Calculated properties

1. La₂NbO₄ [P2/m]: r²SCAN volume of the conventional unit cell 1233 Å³, number of atoms in the cell 77, volume per atom 16.01 Å³
2. CsAg₄Sb₂ [R-3m]: r2SCAN+rVV10 volume of the conventional unit cell (hexagonal axes, 21 atoms) 560.7 Å³, volume per atom 26.70 Å³
3. Ba₂CaF₆ [I4/mmm]: HSE06 volume of the conventional unit cell 311.6 Å³, number of formula units Z 2
4. Rb₁₁Cu₄Nb₅Te₂₀ [P1]: r2SCAN+rVV10 volume of the conventional unit cell 1527 Å³, number of atoms in the cell 40
5. defect chalcopyrite cadmium indium telluride: r2SCAN+D3 volume of the conventional unit cell (14 atoms) 495.5 Å³
6. La2Mg3N4 [C2/c]: r²SCAN volume of the conventional unit cell (Z = 4) 539.3 Å³
7. L21 MnCo₂Si: GGA-PBEsol volume of the conventional unit cell 171.8 Å³, number of formula units Z 4
8. In₂PdAu₃Sn₃ [P3m1]: HSE06 volume of the conventional unit cell (Z = 1) 209.8 Å³, volume per atom 23.32 Å³
9. Sc3Co2Zn9 [Immm]: r²SCAN volume of the conventional unit cell (Z = 2) 431.2 Å³
10. LaIr₂Al₉ [I4₁/amd]: r²SCAN volume of the conventional unit cell 801.6 Å³, number of atoms in the cell 48, volume per atom 16.70 Å³
11. Hf₂Ti₂As [P-3m1]: LAK volume of the conventional unit cell 102.6 Å³, number of atoms in the cell 5
12. RhBiS [P2₁3]: MACE-MPA-0 (machine-learned potential) volume of the conventional unit cell 241.0 Å³, number of atoms in the cell 12
13. HfMoCN [P3m1]: r²SCAN volume of the conventional unit cell 46.34 Å³, number of atoms in the cell 4
14. gadolinium disulfide [P2₁/c]: r²SCAN volume of the conventional unit cell 248.9 Å³, number of atoms in the cell 12
15. ZnGa₂SnN₄ [Pmn2₁]: r²SCAN volume of the conventional unit cell (16 atoms) 197.9 Å³, volume per atom 12.37 Å³
16. half-Heusler TiNiGe [F-43m]: GGA-PBEsol volume of the conventional unit cell (Z = 4) 174.9 Å³, volume per atom 14.58 Å³
17. UCuAs2 [P4/nmm]: GGA-PBEsol volume of the conventional unit cell 142.2 Å³, number of atoms in the cell 8, volume per atom 17.78 Å³
18. alpha-SnSe [Pnma]: LDA volume of the conventional unit cell 205.2 Å³, number of formula units Z 4, volume per atom 25.65 Å³
19. Ba₂CaMgCd₂N₂As₂ [Cm]: PET-MAD-S 1.6 (machine-learned potential) volume of the conventional unit cell (20 atoms) 440.2 Å³, volume per atom 22.01 Å³
20. rock-salt ZnTe [Fm-3m]: GGA-PBEsol volume of the conventional unit cell 181.0 Å³, number of atoms in the cell 8
21. RbFeO₆I [P312]: CHGNet 0.3.0+D3(BJ) (machine-learned potential) volume of the conventional unit cell 142.7 Å³, number of formula units Z 1
22. Zn4As2Se [C2]: r2SCAN+rVV10 volume of the conventional unit cell (112 atoms) 2326 Å³, volume per atom 20.77 Å³
23. Sc₃GaO [Pmmm]: rev-vdW-DF2 volume of the conventional unit cell 83.36 Å³, number of atoms in the cell 5, volume per atom 16.67 Å³
24. Ni₂GeCl₆ [Pnnm]: r2SCAN+U+rVV10 volume of the conventional unit cell 376.2 Å³, number of atoms in the cell 18